AgZn$_3$GaS$_5$ (space group P1) by r2SCAN with the gap of HSE06, with independent particles => largest principal value of the long-wavelength refractive index n$_∞$ 2.34, WDD single-effective-oscillator energy E$_o$ 6.6 eV